Simulation summary

Task: estimate the DFT (PBEsol) result for Ga₂Mn₄VTa (space group I4/mmm) (remark: doubtful: the cell and its end members may not have kept one structure).
Answer: energy of mixing from TaMn2Ga and VMn2Ga in the P4/mmm structure 16.32 meV/atom